DFT results

DFT-r2SCAN run on cubic ruthenium titanium germanide (Ru2TiGe) (Fm-3m), (311) facet finished: surface energy = 2.9 J m⁻²
DFT-r2SCAN run on cubic Bi2Pd intermetallic (Fm-3m), (110) facet, 11.9 Å thick finished: surface energy = 0.5 J m⁻²
DFT-r2SCAN run on PuO2 (Fm-3m), (110) surface, ending in PuO2 over PuO2 finished: surface energy = 1.4 J m⁻²
DFT-r2SCAN run on rhombohedral RbBO2 (01-12) (R-3c) finished: surface energy = 0.3 J m⁻²
r2SCAN+rVV10 run on orthorhombic SiTeS (112) (I212121) finished: surface energy = 0.6 J m⁻²
DFT-r2SCAN run on rhombohedral CaC6 (0001), top layer a half layer of Ca, then 6 C finished: surface energy = 0.7 J m⁻²
DFT-r2SCAN run on SrCa2Ag2Al7 (R-3m), (01-12) surface, ending in AgAl2 over Ca finished: surface energy = 1.0 J m⁻²
r2SCAN+D4 run on C2Te2F6 (P21/c), (10-2) surface finished: surface energy = 0.1 J m⁻²
DFT-r2SCAN run on rhombohedral strontium technetium oxide (Sr4Tc5O15) (R-3m), (01-15) facet finished: surface energy = 1.2 J m⁻²
DFT-PBEsol run on PtPdZn4 (C2/m), (100) surface, 8.1 Å film finished: surface energy = 1.1 J m⁻²
DFT-HSE06 run on trigonal Cu3Al intermetallic (P3m1), (11-20) facet, 4.0 Å thick (remark: doubtful: it includes the strain energy of another functional's geometry) finished: surface energy = 1.4 J m⁻²
DFT-r2SCAN run on orthorhombic calcium palladium germanide (CaPdGe2) (Cmcm), (131) facet finished: surface energy = 0.8 J m⁻²
SevenNet-l3i5 (machine-learned potential) run on monoclinic scandium tin telluride (Sc5SnTe5) (C2/m), (100) facet, 12.2 Å thick finished: surface energy = 0.7 J m⁻²
DFT-r2SCAN run on tetragonal silver copper fluoride (Ag4Cu3F10) (I4/mmm), (001) facet, top layer F, then Ag finished: surface energy = 0.5 J m⁻²
DFT-r2SCAN run on trigonal ZnGe4Te5 (01-14) (P3m1) finished: surface energy = 0.3 J m⁻²
DFT-r2SCAN run on orthorhombic Ca3Ir3Zn intermetallic (Cmcm), (100) facet, top layer Ca3Ir3Zn, then Ca3Ir3Zn finished: surface energy = 1.2 J m⁻²